Computed values

B2 Fe3 [P4/mbm]
functional: r²SCAN
lattice vibrational entropy at 50 K: 1.5 J/(mol K)
lattice vibrational entropy at 100 K: 13.5 J/(mol K)
lattice vibrational entropy at 200 K: 50.0 J/(mol K)
lattice vibrational entropy at 298 K: 84.5 J/(mol K)
lattice vibrational entropy at 600 K: 159.5 J/(mol K)
lattice vibrational entropy at 1000 K: 220.0 J/(mol K)

Cu1 Mg1 Y4 [F$\bar{4}$3m]
functional: r²SCAN
distance to the convex hull: 7 meV atom⁻¹
cohesive energy E$_c$: 3.79 eV/atom
D(E$_F$): 1.03 per eV per atom
unrenormalised electronic heat capacity coefficient: 14.58 mJ/(mol K²)
mass per unit volume: 4.43 g cm⁻³

Ni2 Sc4 Sn5 [P2/m]
functional: r²SCAN
distance to the convex hull: 72 meV atom⁻¹
cohesive energy E$_c$: 4.33 eV/atom
D(E$_F$): 0.50 per eV per atom
unrenormalised electronic heat capacity coefficient: 13.1 mJ/(mol K²)
mass per unit volume: 6.54 g cm⁻³
SOC-corrected formation energy: -0.536 eV/atom

Al2 Ca1 Pd3 [P6/mmm]
functional: PBEsol+DMFT
Sommerfeld coefficient: 4.506 mJ/(mol K²)

Co2 Pt1 Zr8 [C2/m]
functional: r²SCAN
distance to the convex hull: 86 meV atom⁻¹
cohesive energy E$_c$: 5.77 eV/atom
D(E$_F$): 0.80 per eV per atom
unrenormalised electronic heat capacity coefficient: 20.8 mJ/(mol K²)
mass per unit volume: 7.85 g cm⁻³
SOC-corrected formation energy: -0.259 eV/atom

chromium tantalate (CrTaO4) [I4$_1$md]
functional: r2SCAN+U
heat capacity C$_v$ at 50 K: 12.0 J/(mol K)
heat capacity C$_v$ at 100 K: 37.2 J/(mol K)
heat capacity C$_v$ at 200 K: 82.8 J/(mol K)
heat capacity C$_v$ at 298 K: 109.2 J/(mol K)
heat capacity C$_v$ at 600 K: 136.8 J/(mol K)
heat capacity C$_v$ at 1000 K: 144.6 J/(mol K)

Bi2 La6 Sb1 Se3 [C2/m]
functional: r2SCAN+rVV10
distance to the convex hull: 16 meV atom⁻¹
cohesive energy E$_c$: 5.26 eV/atom
D(E$_F$): 0.46 per eV per atom
unrenormalised electronic heat capacity coefficient: 13.2 mJ/(mol K²)
mass per unit volume: 6.99 g cm⁻³
SOC-corrected formation energy: -1.808 eV/atom

amorphous W90Si10
functional: r²SCAN
remark: a learned potential made the glass; some cells are partly ordered
total DOS at the Fermi level: 0.60 per eV per atom
noninteracting Sommerfeld coefficient: 1.7 ×10⁻⁴ k_B/K per atom

Hf3 Mg2 Zn2 [Cmmm]
functional: r²SCAN
distance to the convex hull: 104 meV atom⁻¹
cohesive energy E$_c$: 3.69 eV/atom
D(E$_F$): 0.62 per eV per atom
unrenormalised electronic heat capacity coefficient: 10.22 mJ/(mol K²)
mass per unit volume: 8.40 g cm⁻³
SOC-corrected formation energy: -0.053 eV/atom

ordered In$_{0.5}$Al$_{0.5}$Sb [I$\bar{4}$2d]
functional: r2SCAN+rVV10
heat capacity C$_v$ at 50 K: 19.0 J/(mol K)
heat capacity C$_v$ at 100 K: 32.8 J/(mol K)
heat capacity C$_v$ at 200 K: 43.6 J/(mol K)
heat capacity C$_v$ at 298 K: 46.8 J/(mol K)
heat capacity C$_v$ at 600 K: 49.0 J/(mol K)
heat capacity C$_v$ at 1000 K: 49.6 J/(mol K)

Ag1 Pd3 S1 [Pma2]
functional: r²SCAN
distance to the convex hull: 65 meV atom⁻¹
cohesive energy E$_c$: 3.80 eV/atom
D(E$_F$): 0.47 per eV per atom
unrenormalised electronic heat capacity coefficient: 5.55 mJ/(mol K²)
mass per unit volume: 8.71 g cm⁻³

Mn1 Pt9 Y2 [P4/mmm]
functional: r²SCAN
distance to the convex hull: 21 meV atom⁻¹
cohesive energy E$_c$: 6.07 eV/atom
D(E$_F$): 0.78 per eV per atom
unrenormalised electronic heat capacity coefficient: 22.1 mJ/(mol K²)
mass per unit volume: 16.7 g cm⁻³
SOC-corrected formation energy: -0.817 eV/atom

Ca1 P2 Pd5 Y1 [P4/mmm]
functional: r²SCAN
distance to the convex hull: 60 meV atom⁻¹
cohesive energy E$_c$: 4.64 eV/atom
D(E$_F$): 0.19 per eV per atom
unrenormalised electronic heat capacity coefficient: 3.96 mJ/(mol K²)
mass per unit volume: 8.00 g cm⁻³

Ca2 Ga1 Pt4 Zn3 [P$\bar{4}$m2]
functional: r²SCAN
distance to the convex hull: 38 meV atom⁻¹
cohesive energy E$_c$: 4.22 eV/atom
D(E$_F$): 0.33 per eV per atom
unrenormalised electronic heat capacity coefficient: 7.7 mJ/(mol K²)
mass per unit volume: 10.12 g cm⁻³
SOC-corrected formation energy: -0.777 eV/atom

B1 Ge2 V5 [I4/mcm]
functional: r2SCAN+DMFT at 600 K with a fixed double counting
magnetic-ion PDOS normalized to the total DOS at the poorer DMFT gap edge (0 when the gap is absent or determined by a wide band): 0.00 %
electronic heat capacity coefficient by DMFT: 13.84 mJ/(mol K²)

Hf1 N5 Ti5 [C2/m]
functional: r²SCAN
distance to the convex hull: 36 meV atom⁻¹
cohesive energy E$_c$: 6.69 eV/atom
D(E$_F$): 0.50 per eV per atom
unrenormalised electronic heat capacity coefficient: 13.0 mJ/(mol K²)
mass per unit volume: 6.84 g cm⁻³
SOC-corrected formation energy: -1.806 eV/atom

Ag2 Bi2 La1 [Cmcm]
functional: r2SCAN+rVV10
distance to the convex hull: 32 meV atom⁻¹
cohesive energy E$_c$: 3.66 eV/atom
D(E$_F$): 0.26 per eV per atom
unrenormalised electronic heat capacity coefficient: 3.10 mJ/(mol K²)
mass per unit volume: 9.93 g cm⁻³
SOC-corrected formation energy: -0.518 eV/atom

Se6 Ti2 V1 [C2/m]
functional: PBEsol+DMFT
Sommerfeld coefficient: 24.273 mJ/(mol K²)

Al1 Ni5 S1 Se1 [Cmcm]
functional: PBEsol+DMFT
Sommerfeld coefficient: 13.576 mJ/(mol K²)

Co5 Ti4 Zn1 [P4/mmm]
functional: r²SCAN
distance to the convex hull: 20 meV atom⁻¹
cohesive energy E$_c$: 4.74 eV/atom
D(E$_F$): 0.48 per eV per atom
unrenormalised electronic heat capacity coefficient: 11.4 mJ/(mol K²)
mass per unit volume: 7.06 g cm⁻³

amorphous Al54Hf46 oxynitride with 5% N
functional: r2SCAN+rVV10
remark: a learned potential made the glass
S$_{vib}$(300 K): 2.01 k_B per atom
zero-point energy (ZPE): 79.4 meV atom⁻¹

Ga2 Ir1 [Fm$\bar{3}$m]
functional: a learned potential, harmonic, at constant volume, without any electrons' part, on a structure that the potential relaxed and DFT didn't
constant-volume heat capacity C$_V$ at 298 K (MLIP, harmonic approximation): 71.7 J/(mol K)

Ag1 Pd2 Sr2 [Immm]
functional: r²SCAN
distance to the convex hull: 0.0 meV atom⁻¹
cohesive energy E$_c$: 3.48 eV/atom
D(E$_F$): 0.30 per eV per atom
unrenormalised electronic heat capacity coefficient: 3.55 mJ/(mol K²)
mass per unit volume: 6.75 g cm⁻³

Pd2 Pt2 W1 [C2/m]
functional: r²SCAN
distance to the convex hull: 23 meV atom⁻¹
cohesive energy E$_c$: 5.71 eV/atom
D(E$_F$): 0.70 per eV per atom
unrenormalised electronic heat capacity coefficient: 8.20 mJ/(mol K²)
mass per unit volume: 17.42 g cm⁻³
SOC-corrected formation energy: -0.195 eV/atom

Os7 Re1 [P$\bar{6}$m2]
functional: r²SCAN
average linear thermal expansion coefficient at room temperature: 4.779 10⁻⁶/K
Grüneisen parameter at room temperature: 2.195
Cp (300 K): 193.84 J/(mol K)
S(298.15 K): 257.76 J/(mol K)

Au3 Cd1 [Pm$\bar{3}$m]
functional: r²SCAN
distance to the convex hull: 0.0 meV atom⁻¹
cohesive energy E$_c$: 2.99 eV/atom
D(E$_F$): 0.29 per eV per atom
unrenormalised electronic heat capacity coefficient: 2.72 mJ/(mol K²)
mass per unit volume: 16.2 g cm⁻³
SOC-corrected formation energy: -0.150 eV/atom

Pt$_2$Al$_3$ in which zinc replaces 1 of 12 aluminum atoms
functional: r²SCAN
volume change relative to the constituent elements: 2.27 %
Δ$_f$H: -1.04 eV/atom
energy with respect to the most stable combination of other phases: 0.00018 eV/atom

Fe3 Os1 Ru2 Ta3 Zn3 [Imm2]
functional: PBEsol+DMFT
Sommerfeld coefficient: 57.10 mJ/(mol K²)

Mn2ZrSnO6 [R3]
functional: r2SCAN+U
heat capacity C$_v$ at 50 K: 26 J/(mol K)
heat capacity C$_v$ at 100 K: 83 J/(mol K)
heat capacity C$_v$ at 200 K: 160 J/(mol K)
heat capacity C$_v$ at 298 K: 198 J/(mol K)
heat capacity C$_v$ at 600 K: 234 J/(mol K)
heat capacity C$_v$ at 1000 K: 244 J/(mol K)

Ag1 Ir1 O6 Rh1 [P$\bar{3}$1c]
functional: r²SCAN
distance to the convex hull: 83 meV atom⁻¹
cohesive energy E$_c$: 4.22 eV/atom
D(E$_F$): 0.58 per eV per atom
unrenormalised electronic heat capacity coefficient: 12.33 mJ/(mol K²)
mass per unit volume: 7.81 g cm⁻³
SOC-corrected formation energy: -0.623 eV/atom

Bi4Mn6O19 [I23]
functional: r2SCAN+U
distance to the convex hull: 72 meV atom⁻¹
D(E$_F$): 0.36 per eV per atom
unrenormalised electronic heat capacity coefficient: 24.4 mJ/(mol K²)
mass per unit volume: 7.53 g cm⁻³
SOC-corrected formation energy: -1.516 eV/atom

Cr1 Zn3 Zr4 [P4/mmm]
functional: r²SCAN
distance to the convex hull: 55 meV atom⁻¹
cohesive energy E$_c$: 4.02 eV/atom
D(E$_F$): 0.54 per eV per atom
unrenormalised electronic heat capacity coefficient: 10.16 mJ/(mol K²)
mass per unit volume: 6.94 g cm⁻³